DFT results

We ran DFT (r2SCAN) on Ni₅Rh₆Cu (Immm) and found that its enthalpy of formation is 0.05 eV per atom. We ran DFT (r2SCAN) on monoclinic NiCo₂Se₄ (C2/m) and found that its mean Bader charge on nickel atoms is 0.58 e, its mean Bader charge on cobalt atoms is 0.57 e and its mean Bader charge on selenium atoms is -0.43 e. When MgNiSiO₄ (Pnma) (at 300 K) is calculated with r2SCAN+U, the median heat-carrier MFP is 39 nm, the median speed of heat-carrying phonons is 4.3 km/s and the median phonon lifetime (heat-carrying modes) is 8.3 ps. When αII-oxovanadium(V) phosphate is calculated with r2SCAN + spin-orbit coupling, the spin splitting of the valence band is 0.00 meV, the VB spin-splitting coefficient α is 0.00 eV Å, the SOC-induced conduction-band spin splitting is 0.00 meV and the spin-splitting parameter α of the conduction band is 0.00 eV Å. When Ta₂Pt₉Cu (P4/mmm) is calculated with DFT (r2SCAN), the plasma frequency is 2.77 eV, the v_F,rms is 3.14 ×10⁵ m/s, the λ × ρ_0 is 23.0 ×10⁻¹⁶ Ω m², the minimum plasma energy ħω_p is 2.66 eV, the largest principal value of ω_p is 2.83 eV and the electrical resistivity times electron mean free path (ρ·λ) for transport along the best axis is 22.4 ×10⁻¹⁶ Ω m². When CuMg₂TeO₆ (P1) is calculated with r2SCAN+U, the calculated band-gap energy is 2.14 eV. We ran DFT (r2SCAN) on Zn₅Ga₈Al (I4̄) and found that its enthalpy of formation is 0.09 eV per atom. We ran hybrid DFT (HSE06) on Sr₂P(112̄0) (R3̄m) (8.9 Å film) and found that its surface EA is 2.42 eV.